{"formula": "Nb5In4CuO20", "sg": "P2/c", "xc": "r2SCAN meta-GGA", "unit cell volume (Z = 2) [Å³]": 708.0}
{"formula": "tetragonal HfH2", "xc": "PET-MAD-S 1.6 (machine-learned potential)", "remark": "doubtful: it relaxed to a cell whose proportions differ from the given one's by over 8%", "unit cell volume (Z = 2) [Å³]": 52.01}